Simulation summary

Positive charge carriers (holes) in NASICON-type CdZr4(PO4)6 was studied in r²SCAN + SOC, where its highest power factor over relaxation time (300 K) equals 4.9 ×10¹⁰ W/(m K² s), its highest power factor over relaxation time (600 K) equals 5.1 ×10¹⁰ W/(m K² s) and its highest power factor over relaxation time (900 K) equals 5.0 ×10¹⁰ W/(m K² s).
Electrons as charge carriers in Sr2InTaO6 [C2/m] was studied in r²SCAN + SOC, where its highest power factor over relaxation time (with a coefficient of at least 100 microvolt per K, 300 K) equals 3.1 ×10¹⁰ W/(m K² s) and its highest power factor over relaxation time (with a coefficient of at least 100 microvolt per K, 600 K) equals 10 ×10¹⁰ W/(m K² s).
Within r²SCAN + SOC, positive charge carriers (holes) in Sr5Si2N6 [C2/c] is found to have a highest power factor over relaxation time (300 K) of 6.0 ×10¹⁰ W/(m K² s).
Electrons as charge carriers in ScAlTeO6 [P-31c] was studied in HSE06 + SOC, where its highest power factor over relaxation time (300 K) equals 14 ×10¹⁰ W/(m K² s), its highest power factor over relaxation time (600 K) equals 32 ×10¹⁰ W/(m K² s) and its highest power factor over relaxation time (900 K) equals 47 ×10¹⁰ W/(m K² s).
Electrons as charge carriers in ordered MgHf0.5Ti0.5N2 [P2/m] was studied in r²SCAN + SOC (remark: The undoped crystal's own electrons and holes change the coefficient by 10 μV/K or more up to 10¹⁸ per cm³ at 900 K, and the second set's often at heavier doping and lower temperature too. Those values hang on the gap, and on giving electrons and holes the same relaxation time. r2SCAN usually makes a gap too narrow. HSE06 gives these bands a gap of 1.54 eV), where its highest power factor over relaxation time (300 K) equals 9.7 ×10¹⁰ W/(m K² s), its highest power factor over relaxation time (600 K) equals 31 ×10¹⁰ W/(m K² s) and its highest power factor over relaxation time (900 K) equals 56 ×10¹⁰ W/(m K² s).
Within r²SCAN + SOC, electrons as charge carriers in Ba2MgAsP [Cmc21] is found to have a highest power factor over relaxation time (300 K) of 5.3 ×10¹⁰ W/(m K² s), a highest power factor over relaxation time (600 K) of 17 ×10¹⁰ W/(m K² s) and a highest power factor over relaxation time (900 K) of 31 ×10¹⁰ W/(m K² s).
Positive charge carriers (holes) in IrAsS4 [C2/m] was studied in r²SCAN + SOC (remark: The undoped crystal's own electrons and holes change the coefficient by 10 μV/K or more up to 10¹⁹ per cm³ at 600 K and up to 10²⁰ at 900 K, and the second set's often at heavier doping and lower temperature too. Those values, of which some even have their sign reversed, hang on the gap, and on giving electrons and holes the same relaxation time. r2SCAN usually makes a gap too narrow. HSE06 gives these bands a gap of 0.91 eV), where its highest power factor over relaxation time (300 K) equals 30 ×10¹⁰ W/(m K² s), its highest power factor over relaxation time (600 K) equals 64 ×10¹⁰ W/(m K² s) and its highest power factor over relaxation time (900 K) equals 85 ×10¹⁰ W/(m K² s).
Within r²SCAN + SOC, electrons as charge carriers in SrAgBi [P63/mmc] (remark: The undoped crystal's own electrons and holes change the coefficient by 10 μV/K or more up to 10²⁰ per cm³ at 300 K, up to 10²⁰ at 600 K and up to 10²⁰ at 900 K, and the second set's often at heavier doping and lower temperature too. Those values hang on the overlap, and on giving electrons and holes the same relaxation time. r2SCAN can close a real gap) is found to have a highest power factor over relaxation time (300 K) of 17 ×10¹⁰ W/(m K² s), a highest power factor over relaxation time (600 K) of 45 ×10¹⁰ W/(m K² s) and a highest power factor over relaxation time (900 K) of 72 ×10¹⁰ W/(m K² s).
Within r²SCAN + SOC, electrons as charge carriers in MgSnN2 [I-42d] is found to have a highest power factor over relaxation time (300 K) of 1.6 ×10¹⁰ W/(m K² s), a highest power factor over relaxation time (600 K) of 4.5 ×10¹⁰ W/(m K² s) and a highest power factor over relaxation time (900 K) of 8.1 ×10¹⁰ W/(m K² s).
Within r²SCAN + SOC, positive charge carriers (holes) in Cd3BeTe4 [P-43m] is found to have a highest power factor over relaxation time (300 K) of 7.1 ×10¹⁰ W/(m K² s), a highest power factor over relaxation time (600 K) of 20 ×10¹⁰ W/(m K² s) and a highest power factor over relaxation time (900 K) of 36 ×10¹⁰ W/(m K² s).
Within r²SCAN + SOC, electrons as charge carriers in BaTe [Pm-3m] (remark: The undoped crystal's own electrons and holes change the coefficient by 10 μV/K or more up to 10¹⁸ per cm³ at 900 K, and the second set's often at heavier doping and lower temperature too. Those values hang on the gap, and on giving electrons and holes the same relaxation time. r2SCAN usually makes a gap too narrow. HSE06 gives these bands a gap of 1.42 eV) is found to have a highest power factor over relaxation time (with a coefficient of at least 100 microvolt per K, 300 K) of 7.0 ×10¹⁰ W/(m K² s), a highest power factor over relaxation time (with a coefficient of at least 100 microvolt per K, 600 K) of 20 ×10¹⁰ W/(m K² s) and a highest power factor over relaxation time (with a coefficient of at least 100 microvolt per K, 900 K) of 50 ×10¹⁰ W/(m K² s).
Electrons as charge carriers in Zr3Ni4Ge4 [Immm] was studied in HSE06 + SOC, where its highest power factor over relaxation time (300 K) equals 0.018 ×10¹⁰ W/(m K² s).